{"compound": "Sc8P3NSe4", "space_group": "R-3m", "method": "DFT-r2SCAN", "number of electrons in occupied 4p states per Se atom": 4.8, "mean energy of the filled selenium 4p states measured from the Fermi level [eV]": -4.48}
{"compound": "Cr2C", "space_group": "Pnnm", "system": "neutral C vacancy, C-rich", "method": "DFT-r2SCAN", "energy of formation with atoms fixed at their unrelaxed positions [eV]": 1.34, "change in net magnetic moment [μB]": 0.0}
{"compound": "C2 La2 S1", "space_group": "#15", "method": "DFT-r2SCAN", "ε1 at 633 nm": -4.0, "imaginary relative permittivity (2nk) at 633 nm": 5.8}
{"compound": "tetragonal Ba₂SnO₄(001) deposited on hexagonal MoTe₂(0001)", "method": "r²SCAN+rVV10 with HSE06 band edges", "barrier height for holes going from the film to the substrate [eV]": -0.444, "barrier height for electrons going from the substrate to the film [eV]": 2.77}
{"compound": "Ba1 Ca1 La1 O6 Sb1", "space_group": "#2", "method": "r²SCAN+SOC", "SOC-induced valence-band spin splitting [meV]": 0.00, "k-linear spin-splitting coefficient of the valence band [eV Å]": 0.00, "energy separation of the spin-split conduction bands [meV]": 0.00, "conduction-band spin-splitting coefficient α [eV Å]": 0.00}
{"compound": "Be3 Mg1 Te4", "space_group": "#186", "method": "DFT-HSE06", "calculated electronic band gap [eV]": 3.0}
{"compound": "monolayer antimonene/Au(111)", "method": "r²SCAN+rVV10", "rigid work of separation [J m⁻²]": 1.015, "interfacial spacing [angstrom]": 2.552, "WF of the contact [eV]": 5.189, "VL shift on addition of the two-dimensional layer [eV]": -0.894}
{"compound": "B1 Rh6 Ti2", "space_group": "#225", "method": "DFT-r2SCAN", "number of electrons in occupied 3d states per Ti atom": 2.7, "mean energy of the filled titanium 3d states measured from the Fermi level [eV]": -2.51, "number of electrons in occupied 4d states per Rh atom": 8.2, "mean energy of the filled rhodium 4d states measured from the Fermi level [eV]": -3.14, "number of electrons in occupied 2p states per B atom": 2.4, "mean energy of the filled boron 2p states measured from the Fermi level [eV]": -5.26}
{"compound": "Mg1 S2 Zn1", "space_group": "#115", "method": "strained cells' stresses (r²SCAN+rVV10)", "longitudinal modulus used as AMSET input [GPa]": 105}
{"compound": "FeGa2S4", "space_group": "I-4", "method": "DFT-r2SCAN", "EFG Vzz (Fe) [×10²¹ V/m²]": -14.5, "iron electric field gradient (EFG) asymmetry parameter": 0.29, "EFG Vzz (S) [×10²¹ V/m²]": -9.69, "sulfur electric field gradient (EFG) asymmetry parameter": 0.66, "absolute value of the nuclear quadrupole coupling constant of sulfur [MHz]": 16.3, "highest nuclear quadrupole resonance frequency of sulfur [MHz]": 8.69}
{"compound": "SrP3", "space_group": "C2/m", "method": "r²SCAN+rVV10", "modulus of rigidity [GPa]": 29, "tensile modulus [GPa]": 74}
{"compound": "Al3 Fe2 Mn1", "space_group": "#123", "method": "DFT-PBEsol", "crystallographic density Dx [g/cm^3]": 5.782, "average nearest-neighbor distance ⟨dNN⟩ [angstrom]": 2.463, "unit cell dimension a [angstrom]": 2.847, "c lattice constant [angstrom]": 8.769, "average distance from the Fe site to its 8 nearest neighbors [angstrom]": 2.451}
{"compound": "Pd1 Rb2 S1 Se1", "space_group": "#12", "system": "ordered C2/m structure with 50% unlike-atom pairs", "method": "PET-MAD-S 1.6 (machine-learned potential)", "V/N [Å3/atom]": 28}
{"compound": "NiCuF6", "space_group": "R-3", "method": "r²SCAN-L", "total magnetic moment per atom [μ_B/atom]": 0.1}
{"compound": "Al1 Na1 O1 S1", "space_group": "#26", "method": "DFT-r2SCAN", "r2SCAN band gap without spin-orbit coupling [eV]": 4.09}
{"compound": "La1 Ni2 P2", "space_group": "#139", "system": "under 6 GPa", "method": "DFT-HSE06", "electronic DOS in a window of about ±0.2 eV centered on the Fermi energy [states/eV per atom]": 0.265}
{"compound": "La1 Mg2 Ru1", "space_group": "#63", "system": "(010) facet", "method": "DFT-r2SCAN", "surface energy γ [J m⁻²]": 1.0}
{"compound": "Mg2 O8 Te3", "space_group": "#15", "method": "DFT-r2SCAN", "E_form [eV/atom]": -1.7}
{"compound": "Ag2ScGaS4", "space_group": "I-4", "method": "DFT-r2SCAN", "calculated electronic band gap [eV]": 2.1}
{"compound": "Fe1 O6 Pb1 Te2", "space_group": "#15", "method": "DFT-HSE06", "calculated electronic band gap [eV]": 2.4}
{"compound": "amorphous Si₄N₂O₅", "system": "Mo substitutional on Si (Mo_Si), site-averaged", "method": "DFT-r2SCAN", "remark": "the same calculation in HSE06 failed its lab check in oxides; a learned potential made the glass", "(2+/+) CTL above the VBM [eV]": -0.64, "(+/0) CTL above the VBM [eV]": 1.31, "(0/-) CTL above the VBM [eV]": 3.14}
{"compound": "Mg2 Pt1 Sr1", "space_group": "#63", "system": "neutral vacant Sr site (Va_Sr), Sr-rich limit", "method": "DFT-r2SCAN", "energy of formation with atoms fixed at their unrelaxed positions [eV]": 2.51, "change in net magnetic moment [μB]": 0.0}
{"compound": "Cu5 Ga2 Zn1", "space_group": "#123", "method": "DFT-r2SCAN", "3d-projected local density of states at the Fermi level per eV per copper atom": 0.083, "3d-projected local density of states at the Fermi level per eV per zinc atom": 0.009, "4s-projected local density of states at the Fermi level per eV per gallium atom": 0.069, "4p-projected local density of states at the Fermi level per eV per gallium atom": 0.38}
{"compound": "F6 K1 Ti1 Tl1", "space_group": "#149", "method": "DFT-r2SCAN", "V/N [Å3/atom]": 19}
{"compound": "Ag1 Cl7 Cs1 Pb2", "space_group": "#119", "method": "r²SCAN+rVV10", "EFG Vzz (Cs) [×10²¹ V/m²]": -0.61, "cesium electric field gradient (EFG) asymmetry parameter": 0.00, "absolute value of the nuclear quadrupole coupling constant of cesium [MHz]": 0.051, "highest nuclear quadrupole resonance frequency of cesium [MHz]": 0.011, "EFG Vzz (Ag) [×10²¹ V/m²]": -3.47, "silver electric field gradient (EFG) asymmetry parameter": 0.00}
{"compound": "B4 Ba5 O14 Te1", "space_group": "#128", "method": "DFT-r2SCAN", "crystallographic density Dx [g/cm^3]": 5.22, "formation energy with respect to competing phases [meV per atom]": -12, "atomization energy per atom [eV/atom]": 5.95}
{"compound": "Ga19 P4 Sb15", "space_group": "#146", "method": "DFT-HSE06", "calculated electronic band gap [eV]": 1.0}
{"compound": "O-form phosphorus pentoxide", "experiment": "density = 2.7 g/cm³ (orthorhombic); P2O5 (phase not stated): cohesive energy = 3385.8 kJ/mol (atomization enthalpy from thermochemical formation enthalpies)", "method": "DFT-r2SCAN", "distance to the convex hull [meV per atom]": 7, "atomization energy per atom [eV/atom]": 5.11, "crystallographic density Dx [g/cm^3]": 2.66}
{"compound": "Bi1 Li1 O4 Pd2", "space_group": "#129", "method": "r²SCAN+SOC", "remark": "The undoped crystal's own electrons and holes change the coefficient by 10 μV/K or more up to 10¹⁸ per cm³ at 600 K and up to 10¹⁹ at 900 K, and the second set's often at heavier doping and lower temperature too. Those values, of which some even have their sign reversed, hang on the gap, and on giving electrons and holes the same relaxation time. r2SCAN usually makes a gap too narrow. HSE06 gives these bands a gap of 1.66 eV", "intrinsic Seebeck coefficient at 300 K [uV/K]": -328, "intrinsic Seebeck coefficient at 600 K [uV/K]": -199, "intrinsic Seebeck coefficient at 900 K [uV/K]": -165}
{"compound": "orthorhombic SrTa₂O₆(001)/tetragonal CuGaSe₂(110)", "method": "r²SCAN+rVV10", "work per unit area to separate the interface into two free surfaces [J m⁻²]": 0.511, "minimum interfacial distance [angstrom]": 1.93, "interface dipole Δ [eV]": -0.747}
{"compound": "Al1 Mg1", "space_group": "#51", "method": "DFT-r2SCAN", "imaginary part of the dielectric constant due to interband transitions at 3 eV": 6.4, "imaginary part of the dielectric constant due to interband transitions at 5 eV": 1.2}
{"compound": "Br1 Cl3 Cr1 Rb2", "space_group": "#41", "experiment": "Br1 Cl3 Cr1 Rb2 (phase not stated): Curie temperature = 55 K", "method": "r²SCAN+U+rVV10", "Curie temp. [K]": 141, "MFA critical temperature Tc [K]": 335, "ΘCW [K]": 335, "width of the magnon spectrum [meV]": 87}